Simulation summary

When Mg4 N8 Nb1 Ta3 (R-3m) is calculated with r²SCAN, the free-carrier plasma energy without interband screening is 5.23 eV, the minimum Drude plasma frequency over polarization directions is 2.67 eV, the lowest bulk plasmon energy is 2.13 eV, the width of the transparency window above the plasmon is 0.37 eV, the solar absorptance of an opaque sample is 48 % and the fraction of daylight transmitted by a 10-nm-thick film is 91 %.
We ran r²SCAN on Cu6 Ge1 Zn5 (P2/m) and found that its ε2 at 3 eV excluding the intraband (Drude) term is 11 and its ε2 at 5 eV excluding the intraband (Drude) term is 6.7.
We ran r²SCAN on Ag1 F5 Rh1 (C2/c) and found that its volume per atom is 13.9 Å³/atom.
When Ni3 Sr2 (Cmce) is calculated with r²SCAN, the ε2 at 0.5 eV excluding the intraband (Drude) term is 38, the ε2 at 0.75 eV excluding the intraband (Drude) term is 42, the ε2 at 1 eV excluding the intraband (Drude) term is 23, the ε2 at 1.25 eV excluding the intraband (Drude) term is 19, the ε2 at 1.5 eV excluding the intraband (Drude) term is 20 and the ε2 at 2 eV excluding the intraband (Drude) term is 18.
When Ru7Rh2Ni (P3m1) (-4.5% biaxial strain in the (0001) plane) is calculated with HSE, the calculated electronic band gap is 0.00 eV.
When Ga6 Sn1 Zn2 (C2/m) is calculated with r²SCAN, the hyperbolic spectral bandwidth Δ(ħω) is 0.00 eV and the mean imaginary dielectric constant ε₂ due to interband transitions at wavelengths of 800 to 2500 nm is 88.
We ran r²SCAN with spin–orbit coupling on valence-band holes in Cu3 S2 Se2 V1 (Cmm2) (remark: The undoped crystal's own electrons and holes change the coefficient by 10 μV/K or more up to 10¹⁸ per cm³ at 900 K, and the second set's often at heavier doping and lower temperature too. Those values hang on the gap, and on giving electrons and holes the same relaxation time. r2SCAN usually makes a gap too narrow. HSE06 gives these bands a gap of 1.77 eV) and found that its thermoelectric power at 900 K and a carrier density of 1e+18 cm⁻³ is 578 μV K⁻¹, its thermoelectric power at 900 K and a carrier density of 1e+19 cm⁻³ is 528 μV K⁻¹, its thermoelectric power at 900 K and a carrier density of 1e+20 cm⁻³ is 336 μV K⁻¹ and its thermoelectric power at 900 K and a carrier density of 1e+21 cm⁻³ is 154 μV K⁻¹.
We ran r²SCAN on YSn3 on Ge(110) and found that its specific interface energy γi is 0.14 J/m2.